First-principles data

Calculations on SrMgAg2 [P63/mmc] with r2SCAN yield a magnetic moment of 0.00 μB/formula unit.

Calculations on SrCoZnP [P4/nmm] with HSEsol yield a total magnetic moment of 0.53 μB/formula unit.

With r²SCAN+rVV10, we obtain for LaSb [P63/mmc] a total spin moment of 0.00 μB/formula unit.

With r2SCAN, we obtain for Ba6Ga2O8(O2) [I4/m] a total spin moment of 0.00 μB per formula unit.

Calculations on monoclinic BiMn2I8 [C2/m, #12] with r²SCAN+U+rVV10 yield a magnetic moment per formula unit of 0.00 μB.

Calculations on tetragonal MoFePt2 [P4/mmm, #123] with LDA (remark: another spin order may be lower) yield a net moment per formula unit of 3.14 μB.

With r²SCAN+rVV10, we obtain for Fe2Co2Al [R-3m] a net moment of 8.46 μB/formula unit.

Calculations on monoclinic CuZn2O3 [Cm, #8] with vdW-DF-C09 yield a total spin moment per formula unit of 0.00 μB.